Formula  Symmetry  Method  Total magnetic moment [μB/formula unit]
CrRaF6  #166  LAK  2.0
europium thioaluminate  #66  r2SCAN meta-GGA  7.0